DFT results

AlAsO4 in P2/c by r²SCAN -> maximum directional lattice thermal conductivity at room temperature from the Boltzmann transport equation with r2SCAN 31.32 W/(m·K)
CoHf4 in I4/m by r²SCAN -> mean atoms-in-molecules (AIM) charge on Hf 0.39 e, mean atoms-in-molecules (AIM) charge on Co -1.55 e
WVNb6 in Amm2 by r²SCAN -> nearest-neighbour Nb–W distance 2.79 Å, nearest-neighbour Nb–V distance 2.80 Å, Nb–Nb nearest-neighbor distance 2.81 Å
ilmenite SnZnO3, ε_[0001] = +3.6%, uniaxial by HSE06 -> lowest ω_opt(Γ) (< 0 if imaginary) 101.5 1/cm